Simulation summary

We ran r2SCAN meta-GGA on CsCN in No. 160 and found that its cell volume V (hexagonal axes, 9 atoms) is 228.4 Å³. When Zr₂C in No. 164 is calculated with r2SCAN meta-GGA, the volume of the unit cell is 52.38 Å³, the number of atoms in the cell is 3 and the volume per atom is 17.46 Å³. We ran DFT (PBEsol) on SrSbS₂Cl in No. 12 and found that its unit cell volume (Z = 4) is 556.6 Å³. When cubic perovskite BaGeO3 in Pm-3m is calculated with rigid-ion Morse (force field), the unit-cell volume (5 atoms) is 60.04 Å³. We ran PET-MAD-S 1.6 (machine-learned potential) on BiTaO4 in I41/a and found that its volume of the unit cell is 317.4 Å³, its number of atoms in the cell is 24 and its volume per atom is 13.22 Å³. We ran r2SCAN+U on MnGaBr₂F in No. 123 and found that its unit cell volume (Z = 1) is 118.0 Å³. We ran r2SCAN+U on Ba₇BiCu₄Ir₄O₂₄ in No. 81 and found that its unit cell volume is 1070 Å³ and its number of atoms in the cell is 80. We ran GFN1-xTB (tight binding) on AlAs and found that its conventional cell volume is 173.7 Å³, its number of atoms in the cell is 8 and its volume per atom is 21.71 Å³.